The V<sub>Si</sub> defect in δ′-strontium metasilicate (at (0.16, 0.09, 0.41) on a 4e lattice site) was studied in HSE06, where its transition level above valence band (-3/-4) equals 4.00 eV and its transition level below conduction band (-3/-4) equals 2.51 eV. The H<sub>i</sub> defect in MgCa<sub>4</sub>Si<sub>2</sub>N<sub>6</sub> (Fddd) was studied in HSE06, where its transition level above valence band (+1/-1) equals 2.31 eV and its transition level below conduction band (+1/-1) equals 1.34 eV. Within HSE06, Cu on Y's site in Y3CuO6 (P-1) (site 2i at 0.39 0.47 0.73) is found to have a transition level above valence band (0/-1) of 1.21 eV and a transition level below conduction band (0/-1) of 1.05 eV. O on F's site in alpha-YSF (P4/nmm) was studied in r2SCAN with HSE06 band edges, where its transition level above valence band (+1/0) equals 0.22 eV, its transition level below conduction band (+1/0) equals 2.06 eV, its transition level above valence band (0/-1) equals 0.38 eV and its transition level below conduction band (0/-1) equals 1.91 eV.